Computed values

HSE06 + spin-orbit coupling predicts that Ba4SbPO [I4mm] has an intrinsic conductivity normalised by the relaxation time τ at 600 K of 9e-05 ×10¹⁸ per Ω m s and an intrinsic conductivity normalised by the relaxation time τ at 900 K of 0.0052 ×10¹⁸ per Ω m s.

HSE06 + spin-orbit coupling predicts that Mg3Hf2TiN6 [C2/m, no. 12] has an intrinsic conductivity normalised by the relaxation time τ at 900 K of 0.00020 ×10¹⁸ per Ω m s.

HSE06 + spin-orbit coupling gives In2Ga3As3S3 [Pmm2, no. 25] a σaa/τ at zero doping and T = 900 K of 0.00016 ×10¹⁸ per Ω m s, an undoped conductivity σ along lattice vector b divided by scattering time τ at 900 K of 7.7e-05 ×10¹⁸ per Ω m s and an intrinsic electrical conductivity in the c direction divided by the relaxation time at 900 K of 9.1e-05 ×10¹⁸ per Ω m s.

HSE06 + spin-orbit coupling gives InF [P4/nmm, no. 129] an intrinsic conductivity normalised by the relaxation time τ at 300 K of 98 ×10¹⁸ per Ω m s, an intrinsic conductivity normalised by the relaxation time τ at 600 K of 99 ×10¹⁸ per Ω m s and an intrinsic conductivity normalised by the relaxation time τ at 900 K of 100 ×10¹⁸ per Ω m s.

HSE06 + spin-orbit coupling predicts that AuTeI [P21/c] has an electrical conductivity per relaxation time σ/τ of the undoped material in its most conductive direction at 600 K of 0.00029 ×10¹⁸ per Ω m s, an electrical conductivity per relaxation time σ/τ of the undoped material in its most conductive direction at 900 K of 0.018 ×10¹⁸ per Ω m s, an intrinsic conductivity per relaxation time σ/τ at 600 K along the second most conductive axis of 0.00020 ×10¹⁸ per Ω m s, an intrinsic conductivity per relaxation time σ/τ at 900 K along the second most conductive axis of 0.013 ×10¹⁸ per Ω m s, a smallest eigenvalue of the σ/τ tensor at zero doping and 600 K of 6.7e-05 ×10¹⁸ per Ω m s and a smallest eigenvalue of the σ/τ tensor at zero doping and 900 K of 0.0054 ×10¹⁸ per Ω m s.

HSE06 + spin-orbit coupling gives GeSeS [Pmm2, no. 25] an intrinsic conductivity normalised by the relaxation time τ at 600 K of 0.0011 ×10¹⁸ per Ω m s and an intrinsic conductivity normalised by the relaxation time τ at 900 K of 0.038 ×10¹⁸ per Ω m s.